Simulation summary

* NbNi4P2 (P42/mnm): r2SCAN phonon-limited resistivity at 300 K along the best direction in r2SCAN, with any correction for spin-orbit coupling 51.14 μΩ cm
* Pd5Cd3 (I4/mmm): r2SCAN phonon-limited resistivity at 300 K along the best direction in r2SCAN, with any correction for spin-orbit coupling 6.65 μΩ cm
* FeB-type titanium monosilicide (Pnma): r2SCAN phonon-limited resistivity at 300 K along the best direction in r2SCAN, with any correction for spin-orbit coupling 20.27 μΩ cm